a La2Si2O7(011) (P2_1/c)/YScO3(100) (Pnma) junction was studied in r2SCAN+rVV10 with HSE06 band edges, where its valence-band edge of La2Si2O7 above that of YScO3 equals -0.11 eV and its conduction-band edge of La2Si2O7 above that of YScO3 equals 0.53 eV.
InAg6Ca12 (No. 204) was studied in r2SCAN, where its single-crystal elastic constant C11 equals 43.1 GPa, its single-crystal elastic constant C12 equals 21.3 GPa and its single-crystal elastic constant C44 equals 10.2 GPa.
Within r2SCAN, Al8IrLa2 (No. 123) is found to have an ω_p of 4.60 eV, a r.m.s. Fermi speed of 7.45 ×10⁵ m/s, a ρ_0λ product of 18.1 ×10⁻¹⁶ Ω m², a lowest free-carrier plasma energy of 3.09 eV, a highest plasma frequency ω_p in any direction of 5.19 eV and a product of resistivity and electron mean free path along the most favourable axis of 14.6 ×10⁻¹⁶ Ω m².
Within r2SCAN, Mn6Nb2Ti4Ge (No. 166) is found to have an E_form of -0.18 eV atom⁻¹.
Within r2SCAN, HfCa2O4 (No. 55) is found to have a one-dimensional root-mean-square displacement of oxygen at 0 K of 5.4 pm, a one-dimensional root-mean-square displacement of oxygen at 300 K of 7.5 pm, a one-dimensional root-mean-square displacement of calcium at 0 K of 4.5 pm, a one-dimensional root-mean-square displacement of calcium at 300 K of 7.4 pm, a one-dimensional root-mean-square displacement of hafnium at 0 K of 2.8 pm and a one-dimensional root-mean-square displacement of hafnium at 300 K of 6.3 pm.
Within PBEsol, sodium ozonide (No. 44) (remark: without LO-TO splitting) is found to have a highest phonon wavenumber at q = 0 (without LO–TO splitting) of 1079 cm^-1.
Within SevenNet-l3i5 (machine-learned potential), Zn2Au2YMg (No. 164) is found to have a bulk modulus K of 82 GPa.
cadmoselite (cadmium selenide) (+4.5% shear deformation between [11-20] and [0001]) was studied in HSE06, where its theoretical VBM–CBM gap equals 1.46 eV. In the lab, unstrained CdSe (P63mc) shows a band gap of 1.7 eV (300 K).
Within a learned potential, amorphous Si0.51Al0.34Y0.15O1.75 is found to have a mass density of 2.844 g/cm³, an atomic density (N) of 72.707 atoms/nm³ and an average cation coordination of 4.430.
Within r2SCAN with HSE06 band edges, Be vacancy in ZnBeSe2 (I-42d) (in the growth that favours it most) (remark: further charges may be stable) is found to have a ΔE_f(q = -1) with the Fermi energy at the VBM of 2.51 eV and a ΔE_f(q = -2) with the Fermi energy at the VBM of 3.86 eV.
Within r2SCAN, copper germanium selenide (No. 36) is found to have an E(VB) − E(VB−1) of 0.01 eV.
InScS3 (No. 36) was studied in r2SCAN+rVV10, where its dν/dP of the highest-wavenumber mode equals 6.2 cm-1/GPa, its γ_i of the highest-frequency mode equals 0.59, its lowest mode gamma of vibrations at 50 cm-1 or higher equals -0.2 and its bulk modulus equals 35 GPa.
Within optB86b-vdW, bis-boronic acid (No. 14) is found to have an E_form of -1.41 eV atom⁻¹. Measurements on H4B2O4 (phase not stated) find a formation enthalpy of -1410 kJ/mol (single crystal, 298.15 K, solution reaction calorimetry).
Within r2SCAN with HSE06 band edges, Ti vacancy in LiNbO3-type MgTiO3 (R3c) (remark: further charges may be stable) is found to have a transition level ε(3+/4+) measured from the VBM of 0.89 eV, a transition level ε(3+/4+) measured down from the CBM of 4.22 eV, a transition level ε(+/3+) measured from the VBM of 1.07 eV, a transition level ε(+/3+) measured down from the CBM of 4.04 eV, a transition level ε(0/+) measured from the VBM of 1.87 eV and a transition level ε(0/+) measured down from the CBM of 3.24 eV.
Ag5LaF8 (No. 119) was studied in r2SCAN (remark: has imaginary modes), where its ε(0) equals 10.8.
Within r2SCAN+U, NiRbPO4 (No. 148) is found to have an electron DOS effective mass of 17 m_0, an effective density of states for electrons at T = 300 K of 1.8e+21 per cm³, a gap to the next-higher conduction band in the same spin channel of 0.00 eV, an effective mass of a hole (m*_h) of 7.6 m_0, a hole DOS effective mass of 11 m_0 and a valence band effective density of states N_v at 300 K of 9.4e+20 per cm³.